Computed values

[r2SCAN+rVV10] rhombohedral Zn2LaCa2Ge2 (R-3m, rhombohedral): Ge-site Vzz = -1.12 ×10²¹ V/m², ηQ(Ge) = 0.00, abs(CQ) for Ge = 5.32 MHz, highest pure quadrupole resonance frequency of germanium = 0.887 MHz
[r2SCAN + SOC] tetragonal Sn2RhCoLa (P4/nmm, tetragonal): Co orbital magnetic moment (spin quantization axis along c) = 0.088 μ_B
[r²SCAN] Pr3WO6(BO3) (P63), at 300 K: lattice thermal conductivity = 2.5 W/m·K, isotopically pure lattice thermal conductivity = 2.5 W/m·K, lattice thermal conductivity at a crystallite size of 100 nm = 1.8 W/m·K, lattice contribution to the thermal diffusivity = 1.1 mm²/s, CV = 2.29 MJ/(m³ K), specific-heat-weighted anharmonic phonon linewidth in percent of frequency = 2.5
[r2SCAN + SOC] monoclinic AuCuTeSe3 (P21/m, monoclinic), electron transport (remark: The undoped crystal's own electrons and holes change the coefficient by 10 μV/K or more up to 10¹⁹ per cm³ at 300 K, up to 10²⁰ at 600 K and up to 10²⁰ at 900 K, and the second set's often at heavier doping and lower temperature too. Those values hang on the gap, and on giving electrons and holes the same relaxation time. r2SCAN usually makes a gap too narrow. HSE06 gives these bands a gap of 0.37 eV): maximum power factor per unit relaxation time (PF/τ) at 300 K = 4.1 ×10¹⁰ W/(m K² s)
[PET-MAD-S 1.6 (machine-learned potential)] orthorhombic PtMo (Pmma, orthorhombic), +1% uniaxial deformation along [001], cell otherwise fixed: elastic strain energy = 2.121 meV per atom, uniaxial stress (tension positive) = 4.444 GPa
[r2SCAN+rVV10] Fe2As (P4/nmm): isotropic shear modulus = 32.5 GPa, isotropic modulus of elasticity E = 88.8 GPa, orientation-averaged Poisson's ratio = 0.367, elastic stiffness constant C11 = 151 GPa, elastic stiffness constant C12 = 77.3 GPa, elastic stiffness constant C13 = 88.4 GPa
[r2SCAN+rVV10] a-Zn0.67Sn0.33Ox (remark: a learned potential made the glass): Cahill minimum lattice thermal conductivity at 300 K = 0.98 W/m·K, Cahill–Pohl κ_min(T → ∞) = 1.1 W/m·K, longitudinal sound speed cL = 5.27 km s⁻¹, transverse sound speed cT = 2.67 km s⁻¹
[HSE06] tetragonal Sn7In (I-42m, tetragonal): bulk modulus B = 53 GPa
[r2SCAN+U] MnFe3O5 (Cmcm), at 300 K: κL,a = 7.0 W/m·K, phonon thermal conductivity along b = 4.7 W/m·K, lattice thermal conductivity along [001] = 3.8 W/m·K
[r²SCAN] orthorhombic SnGaSc4O (Cmcm, orthorhombic): average volume per atom = 19 Å³ per atom
[r²SCAN] triclinic K3NS2O6·H2O(01-1) surface (P-1, triclinic), O-terminated, with 2 O beneath: γ_surf = 0.2 J/m²
[r²SCAN] Pt2CuZn6 (C2/m): Im ε_inter at ħω = 0.5 eV = 63, Im ε_inter at ħω = 0.75 eV = 51, Im ε_inter at ħω = 1 eV = 38, Im ε_inter at ħω = 1.25 eV = 29, Im ε_inter at ħω = 1.5 eV = 23, Im ε_inter at ħω = 2 eV = 17
[r2SCAN+rVV10] tetragonal Bi2SnGa2 (P4/mbm, tetragonal): Ga-site Vzz = -4.91 ×10²¹ V/m², ηQ(Ga) = 0.58, abs(CQ) for Ga = 20.3 MHz, highest pure quadrupole resonance frequency of gallium = 10.7 MHz, Sn-site Vzz = -7.27 ×10²¹ V/m², ηQ(Sn) = 0.00
[PBEsol] trigonal LaMg2S3 (P-3m1, trigonal): lowest q = 0 optical phonon frequency ν_opt (minus sign if imaginary) = 108.0 1/cm
[r²SCAN] tetragonal In2CuSc (I4/mmm, tetragonal): average volume per atom = 19 Å³ per atom
[HLE17] trigonal CaSr2O3 (P-3m1, trigonal), biaxially strained by -0.5% in the (0001) plane: calculated direct gap Eg,dir = 4.541 eV
[r2SCAN+rVV10] monoclinic InTl3Rb2Cl6 (C2/m, monoclinic): first-neighbor distance r(In–Cl) = 3.16 Å, first-neighbor distance r(Tl–Cl) = 3.17 Å, first-neighbor distance r(Rb–Cl) = 3.22 Å
[r²SCAN] ordered Hf0.5Zr0.5O2 (Pc, monoclinic), (Si_Hf–Al_Hf) defect complex, chemically ordered alloy (remark: the host may rearrange around Al_Hf–Si_Hf(+1)): trap level Et − Ev (0/+1) = 0.22 eV
[r2SCAN+rVV10] orthorhombic Al2Ba5Se8 (Cmce, orthorhombic): formation energy = -2.0 eV atom⁻¹
[r2SCAN with HSE06 band edges] Pd3Sn contact to 4H-SiC(000-1) (remark: this method failed its lab check): Schottky barrier to the conduction band = 1.23 eV, Schottky barrier to the valence band = 1.90 eV
[TASK] TiHf4NbC6 (P3m1), neutral Nb-on-Ti antisite, 48-atom cell: density of states within about 0.4 eV of the Fermi energy = 0.167 states/eV per atom
[PBEsol] tetragonal ScYSb2O8 (I-4m2, tetragonal): electron band mass = 0.38 m₀
[r²SCAN] Cu3SbS4 (P-43m): g(EF) = 0.21 per eV per atom
[r2SCAN+rVV10] tetragonal AlInZnTe4 (I-4, tetragonal), 600 K: 100 × F_cubic/F_harmonic at classical thermal displacements = 27, percentage of the inverse lifetime of heat-carrying phonons due to four-phonon collisions = 16, percent of lattice heat conduction due to interband phonon tunneling = 4
[HSE06] orthorhombic YSO (Cmce, orthorhombic): calculated direct gap Eg,dir = 3.109 eV, orientationally averaged effective hole mass (harmonic average) = 0.565 m₀, Voigt–Reuss–Hill shear modulus = 53.95 GPa, E_VRH = 138.9 GPa, polycrystalline Poisson's ratio ν (Hill average) = 0.287, longitudinal sound velocity vl (polycrystalline) = 6.267 km s⁻¹
[r2SCAN+rVV10] triclinic URbH2Br8 (P-1, triclinic): abs(CQ) for H = 0.123 MHz, highest pure quadrupole resonance frequency of hydrogen = 0.093 MHz
[Boltzmann equation in the hybrid HSE06] monazite neodymium orthovanadate, temperature: 300: orientationally averaged κph at T = 300 K from the BTE with HSE06 force constants = 2.09 W/m·K, smallest principal value of the HSE06 BTE lattice thermal conductivity tensor at 300 K = 1.87 W/m·K, ratio of maximum to minimum directional lattice thermal conductivity at 300 K from the Boltzmann transport equation with HSE06 = 1.20, mean frequency-normalised phonon linewidth at 300 K from HSE06 Boltzmann transport = 3.31 %, ratio of coherences' conductivity κC to total lattice thermal conductivity at 300 K (Boltzmann equation, HSE06) = 21.31 %
[PBEsol+DMFT] rhombohedral TiHfMg2O6 (R3, rhombohedral): highest long-lived on-site d-electron moment in the paramagnetic (PM) phase = 0.000 μ_B, maximum equal-time d-shell moment = 1.159 μ_B
[r²SCAN] cubic Fe2La2O7 (Fd-3m, cubic): net magnetic moment μ = 0.0 μB/atom
[Boltzmann equation in r2SCAN] hexagonal Ga3ScLu2O9 (P63cm, hexagonal), temperature: 300: average lattice thermal conductivity at 300 K (r2SCAN) = 12.3 W/m·K, lattice thermal conductivity along the least conductive direction at 300 K (BTE, r2SCAN) = 11.32 W/m·K, max/min LTC anisotropy at 300 K (DFT-r2SCAN + BTE) = 1.26, average frequency-normalised phonon linewidth at 300 K (Boltzmann transport, r2SCAN) = 1.78 %, wave-like tunneling fraction of the lattice thermal conductivity at 300 K from the Boltzmann transport equation with r2SCAN = 4.20 %
[r²SCAN] tetragonal Ir5Rh (P4/mmm, tetragonal) (remark: metallic, and in good metals electrons carry most of the heat): electronic thermal conductivity LσT at 300 K (Wiedemann–Franz) = 130 W/m·K, K/G = 1.60, longitudinal sound velocity = 5.65 km s⁻¹, transverse sound velocity = 3.30 km s⁻¹, mean sound speed = 3.66 km s⁻¹, Debye temperature = 451 K, minimal lattice thermal conductivity (k_min) = 1.2 W/m·K
[r²SCAN] PuTa4S8 (C2/m): density of states at the Fermi energy including spin-orbit interaction = 0.24 per eV per atom